Calculated properties

- tetragonal MnFe₂Ga₃ (space group P4/mmm): r2SCAN meta-GGA E_form -0.08 eV atom⁻¹